First-principles data

According to r2SCAN+rVV10, C20H28S4 in P-1, triclinic has a shear modulus G of 5.7 GPa, an elastic modulus (E) of 14.5 GPa, a lateral contraction ratio ν of 0.28, a volumetric mass density of 1.38 g/cm³, a bulk modulus of 10.6 GPa and a universal elastic anisotropy index of 1.5.

At the r2SCAN meta-GGA level, CaMgPd2Si2 in P-3m1, trigonal shows a shear modulus G of 40.9 GPa, an elastic modulus (E) of 106 GPa, a lateral contraction ratio ν of 0.30, a volumetric mass density of 5.07 g/cm³, a bulk modulus of 83.4 GPa and a universal elastic anisotropy index of 0.96.

At the r2SCAN meta-GGA level, MnAs in P63/mmc shows a shear modulus G of 15 GPa and an elastic modulus (E) of 42 GPa.

According to r2SCAN+rVV10, BSeTa in R-3m, rhombohedral has a shear modulus G of 53 GPa and an elastic modulus (E) of 130 GPa.

According to r2SCAN meta-GGA, Ag3Mg4 in I4/mmm, tetragonal has a shear modulus G of 31 GPa and an elastic modulus (E) of 80 GPa.

At the r2SCAN meta-GGA level, Cr4HfTa in F-43m, cubic shows a shear modulus G of 89.1 GPa, an elastic modulus (E) of 237 GPa, a lateral contraction ratio ν of 0.33, a volumetric mass density of 11.1 g/cm³, a bulk modulus of 231 GPa and a universal elastic anisotropy index of 0.06.

According to r2SCAN meta-GGA, Ca2Ga5Pd4 in Fmmm, orthorhombic has a shear modulus G of 39.7 GPa, an elastic modulus (E) of 104 GPa, a lateral contraction ratio ν of 0.31, a volumetric mass density of 6.96 g/cm³, a bulk modulus of 90.9 GPa and a universal elastic anisotropy index of 0.21.

At the r2SCAN meta-GGA level, Co23Ni3 in P-43m, cubic shows a shear modulus G of 83 GPa and an elastic modulus (E) of 219 GPa.